Cu₃PAs (P-6m2) | PET-OMAD-S (machine-learned potential) | unit cell volume (Z = 1): 83.57 Å³
orthorhombic Ca₂Si (Pnma) | r²SCAN | cell volume (12 atoms): 330.4 Å³
TlBAs₂ (I-42d) | r²SCAN | volume of the unit cell: 327.2 Å³ | number of atoms in the cell: 16
ScSi₃ (Pm-3m) | PET-OMat-S (machine-learned potential) | volume of the conventional unit cell: 62.13 Å³ | number of atoms in the cell: 4 | volume per atom: 15.53 Å³
CaLu₂O₄ (Cmcm) | MACE-MPA-0 (machine-learned potential) | unit cell volume: 375.3 Å³ | number of formula units Z: 4
Na₃AlP₂ (Ibam) | HSE | unit cell volume (Z = 4): 537.9 Å³
Y₄Ga₁₂Al (Im-3m) | r²SCAN | cell volume V: 649.4 Å³ | number of formula units Z: 2
LaIr₃B₂ (P6/mmm) | GGA-PBEsol | unit cell volume (6 atoms): 81.89 Å³ | volume per atom: 13.65 Å³
In2S3 (Pmmn) | GGA-PBE | unit cell volume: 302.6 Å³ | number of atoms in the cell: 10
Ag5InF8 (C2/m) | PET-MAD-S 1.6 (machine-learned potential) (remark: doubtful: it relaxed to a cell whose proportions differ from the given one's by over 8%) | conventional cell volume (Z = 2): 435.4 Å³
ZnBe₂S₃ (Fdd2) | HSE | volume of the conventional unit cell (96 atoms): 1536 Å³
Be₂ZnH₆ (Ibam) | r²SCAN | volume of the unit cell: 319.3 Å³ | number of formula units Z: 4
NiSi (Fm-3m) | PET-OMat-S (machine-learned potential) | cell volume V (8 atoms): 106.7 Å³
NbO2 (Immm) | r2SCANh | unit cell volume (36 atoms): 474.5 Å³ | volume per atom: 13.18 Å³
CoAuAl (P3m1) | EAM (force field) (remark: doubtful: it relaxed to a cell whose proportions differ from the given one's by over 8%) | unit cell volume: 45.12 Å³ | number of atoms in the cell: 3
Ca₁₅Sc(BO₃)(SeO₃)₁₅ (P1) | r2SCANh | unit cell volume (80 atoms): 1109 Å³ | volume per atom: 13.86 Å³